* MgSbF6 [R-3, rhombohedral]: DFT-r2SCAN vibrational entropy (50 K) 20.0 J/(mol K), vibrational entropy (100 K) 64.8 J/(mol K), vibrational entropy (200 K) 148.8 J/(mol K), vibrational entropy (298 K) 213.6 J/(mol K), vibrational entropy (600 K) 342.4 J/(mol K), vibrational entropy (1000 K) 441.6 J/(mol K)
* BaY6Si3B6O24F2 [P3m1, trigonal]: DFT-r2SCAN vibrational entropy (50 K) 29 J/(mol K), vibrational entropy (100 K) 130 J/(mol K), vibrational entropy (200 K) 378 J/(mol K), vibrational entropy (298 K) 609 J/(mol K), vibrational entropy (600 K) 1163 J/(mol K), vibrational entropy (1000 K) 1646 J/(mol K)
* Mg5ZnO6 [C2/m, monoclinic]: DFT-r2SCAN vibrational entropy (50 K) 2 J/(mol K), vibrational entropy (100 K) 23 J/(mol K), vibrational entropy (200 K) 101 J/(mol K), vibrational entropy (298 K) 180 J/(mol K), vibrational entropy (600 K) 359 J/(mol K), vibrational entropy (1000 K) 505 J/(mol K)
* Dy2NiMnO6 [P21/c]: r2SCAN+U vibrational entropy (50 K) 12 J/(mol K), vibrational entropy (100 K) 45 J/(mol K), vibrational entropy (200 K) 122 J/(mol K), vibrational entropy (298 K) 191 J/(mol K), vibrational entropy (600 K) 342 J/(mol K), vibrational entropy (1000 K) 463 J/(mol K)
* AgGaTeS [Cc, monoclinic]: r2SCAN+rVV10 vibrational entropy (50 K) 30.4 J/(mol K), vibrational entropy (100 K) 67.2 J/(mol K), vibrational entropy (200 K) 121.6 J/(mol K), vibrational entropy (298 K) 158.0 J/(mol K), vibrational entropy (600 K) 225.2 J/(mol K), vibrational entropy (1000 K) 276.0 J/(mol K)
* chalcopyrite BeGeAs2: DFT-r2SCAN vibrational entropy (50 K) 8.4 J/(mol K), vibrational entropy (100 K) 30.4 J/(mol K), vibrational entropy (200 K) 71.6 J/(mol K), vibrational entropy (298 K) 103.2 J/(mol K), vibrational entropy (600 K) 166.8 J/(mol K), vibrational entropy (1000 K) 216.4 J/(mol K)
* Zn2P2Se6 [R-3]: r2SCAN+rVV10 vibrational entropy (50 K) 52 J/(mol K), vibrational entropy (100 K) 140 J/(mol K), vibrational entropy (200 K) 270 J/(mol K), vibrational entropy (298 K) 358 J/(mol K), vibrational entropy (600 K) 524 J/(mol K), vibrational entropy (1000 K) 650 J/(mol K)
* Ag2MgGeS4 [I-4, tetragonal]: DFT-r2SCAN vibrational entropy (50 K) 48.8 J/(mol K), vibrational entropy (100 K) 108.0 J/(mol K), vibrational entropy (200 K) 203.2 J/(mol K), vibrational entropy (298 K) 272.0 J/(mol K), vibrational entropy (600 K) 404.0 J/(mol K), vibrational entropy (1000 K) 504.8 J/(mol K)
* Ba2CuO2Br [R-3m]: r2SCAN+rVV10 vibrational entropy (50 K) 35.4 J/(mol K), vibrational entropy (100 K) 88.2 J/(mol K), vibrational entropy (200 K) 163.2 J/(mol K), vibrational entropy (298 K) 214.8 J/(mol K), vibrational entropy (600 K) 313.2 J/(mol K), vibrational entropy (1000 K) 387.6 J/(mol K)
* TbBS3 [Pna2_1, orthorhombic]: DFT-r2SCAN vibrational entropy (50 K) 13.5 J/(mol K), vibrational entropy (100 K) 41.5 J/(mol K), vibrational entropy (200 K) 92.0 J/(mol K), vibrational entropy (298 K) 130.0 J/(mol K), vibrational entropy (600 K) 207.5 J/(mol K), vibrational entropy (1000 K) 268.5 J/(mol K)
* KBiS2 [R-3m]: r2SCAN+rVV10 vibrational entropy (50 K) 21.6 J/(mol K), vibrational entropy (100 K) 58.4 J/(mol K), vibrational entropy (200 K) 114.8 J/(mol K), vibrational entropy (298 K) 151.6 J/(mol K), vibrational entropy (600 K) 219.6 J/(mol K), vibrational entropy (1000 K) 270.4 J/(mol K)
* YbOBr [P4/nmm, tetragonal]: r2SCAN+rVV10 vibrational entropy (50 K) 13.5 J/(mol K), vibrational entropy (100 K) 36.6 J/(mol K), vibrational entropy (200 K) 71.4 J/(mol K), vibrational entropy (298 K) 96.0 J/(mol K), vibrational entropy (600 K) 144.6 J/(mol K), vibrational entropy (1000 K) 181.8 J/(mol K)
* BaSr2In6O12 [P-6]: DFT-r2SCAN vibrational entropy (50 K) 36 J/(mol K), vibrational entropy (100 K) 130 J/(mol K), vibrational entropy (200 K) 326 J/(mol K), vibrational entropy (298 K) 485 J/(mol K), vibrational entropy (600 K) 815 J/(mol K), vibrational entropy (1000 K) 1073 J/(mol K)
* KSrBiCl6 [P-31c, trigonal]: r2SCAN+rVV10 vibrational entropy (50 K) 81.0 J/(mol K), vibrational entropy (100 K) 174.6 J/(mol K), vibrational entropy (200 K) 306.0 J/(mol K), vibrational entropy (298 K) 390.6 J/(mol K), vibrational entropy (600 K) 543.6 J/(mol K), vibrational entropy (1000 K) 657.9 J/(mol K)
* CuNiGaF6 [P-31c, trigonal]: r2SCAN+U vibrational entropy (50 K) 21.6 J/(mol K), vibrational entropy (100 K) 66.6 J/(mol K), vibrational entropy (200 K) 154.8 J/(mol K), vibrational entropy (298 K) 225.9 J/(mol K), vibrational entropy (600 K) 369.9 J/(mol K), vibrational entropy (1000 K) 481.5 J/(mol K)
* Mn3PSe8 [R-3m, rhombohedral]: r2SCAN+rVV10 vibrational entropy (50 K) 37 J/(mol K), vibrational entropy (100 K) 126 J/(mol K), vibrational entropy (200 K) 281 J/(mol K), vibrational entropy (298 K) 389 J/(mol K), vibrational entropy (600 K) 590 J/(mol K), vibrational entropy (1000 K) 742 J/(mol K)
* Cs2PdC2 [P-3m1]: DFT-r2SCAN vibrational entropy (50 K) 50.5 J/(mol K), vibrational entropy (100 K) 97.0 J/(mol K), vibrational entropy (200 K) 157.5 J/(mol K), vibrational entropy (298 K) 198.0 J/(mol K), vibrational entropy (600 K) 276.0 J/(mol K), vibrational entropy (1000 K) 336.0 J/(mol K)
* Li6TeO6 [R-3, rhombohedral]: DFT-r2SCAN vibrational entropy (50 K) 6 J/(mol K), vibrational entropy (100 K) 32 J/(mol K), vibrational entropy (200 K) 112 J/(mol K), vibrational entropy (298 K) 194 J/(mol K), vibrational entropy (600 K) 382 J/(mol K), vibrational entropy (1000 K) 538 J/(mol K)
* AgCuCdSnSe4 [I-4, tetragonal]: r2SCAN+rVV10 vibrational entropy (50 K) 67.2 J/(mol K), vibrational entropy (100 K) 148.0 J/(mol K), vibrational entropy (200 K) 264.8 J/(mol K), vibrational entropy (298 K) 339.2 J/(mol K), vibrational entropy (600 K) 476.0 J/(mol K), vibrational entropy (1000 K) 577.6 J/(mol K)
* MgGa2Te4 [I-42m, tetragonal]: r2SCAN+rVV10 vibrational entropy (50 K) 50.4 J/(mol K), vibrational entropy (100 K) 119.0 J/(mol K), vibrational entropy (200 K) 218.4 J/(mol K), vibrational entropy (298 K) 283.5 J/(mol K), vibrational entropy (600 K) 402.5 J/(mol K), vibrational entropy (1000 K) 491.4 J/(mol K)
* CTAS (Ca3Al3TaSi2O14): DFT-r2SCAN vibrational entropy (50 K) 23 J/(mol K), vibrational entropy (100 K) 92 J/(mol K), vibrational entropy (200 K) 246 J/(mol K), vibrational entropy (298 K) 386 J/(mol K), vibrational entropy (600 K) 706 J/(mol K), vibrational entropy (1000 K) 978 J/(mol K)
* Na6WO6 [R-3]: DFT-r2SCAN vibrational entropy (50 K) 14 J/(mol K), vibrational entropy (100 K) 61 J/(mol K), vibrational entropy (200 K) 176 J/(mol K), vibrational entropy (298 K) 272 J/(mol K), vibrational entropy (600 K) 473 J/(mol K), vibrational entropy (1000 K) 633 J/(mol K)
* Sr2AuSb [Fm-3m]: r2SCAN+rVV10 vibrational entropy (50 K) 48.0 J/(mol K), vibrational entropy (100 K) 100.8 J/(mol K), vibrational entropy (200 K) 165.2 J/(mol K), vibrational entropy (298 K) 204.0 J/(mol K), vibrational entropy (600 K) 273.2 J/(mol K), vibrational entropy (1000 K) 324.0 J/(mol K)
* CaBiRuO6 [P-31c]: DFT-r2SCAN vibrational entropy (50 K) 15.3 J/(mol K), vibrational entropy (100 K) 47.7 J/(mol K), vibrational entropy (200 K) 119.7 J/(mol K), vibrational entropy (298 K) 182.7 J/(mol K), vibrational entropy (600 K) 318.6 J/(mol K), vibrational entropy (1000 K) 428.4 J/(mol K)